Sr2AuN (Cmcm, No. 63); DFT-PBEsol; cell volume (Z = 4): 364.8 Å³
Cd5Mg3S7Se (R3m, No. 160); PET-MAD-S 1.6 (machine-learned potential); cell volume (hexagonal axes): 1189 Å³; number of atoms in the cell: 48
InAlF6 (P312, No. 149); DFT-r2SCAN; cell volume: 94.24 Å³; number of formula units Z: 1
PtNi2Al3 (Fmm2, No. 42); CHGNet 0.3.0 (machine-learned potential); cell volume: 328.7 Å³; number of atoms in the cell: 24; volume per atom: 13.69 Å³
Ca2AgAuP2 (C2/m, No. 12); DFT-PBEsol; cell volume (24 atoms): 485.0 Å³
TiCr2SiC4 (P3m1); DFT-HSE06; cell volume: 85.50 Å³; number of formula units Z: 1
Hf2ZrC3 (P2/m, No. 10); DFT-PBE; cell volume (Z = 2): 153.3 Å³; volume per atom: 12.78 Å³
Hf4Pb2C3 (R-3m, No. 166); DFT-r2SCAN; cell volume (hexagonal axes, 27 atoms): 473.3 Å³
Cr2ZnC (R-3m, No. 166); DFT-PBEsol; cell volume (hexagonal axes, 12 atoms): 129.2 Å³; volume per atom: 10.76 Å³
CuIF6 (R-3, No. 148); DFT-r2SCAN; cell volume (hexagonal axes, Z = 3): 413.4 Å³; volume per atom: 17.22 Å³
NaZnSO4F (C2/c); CAM-B3LYP; cell volume: 374.1 Å³; number of atoms in the cell: 32
ScPtSn (P63mc); optPBE-vdW; cell volume: 123.7 Å³; number of atoms in the cell: 6; volume per atom: 20.61 Å³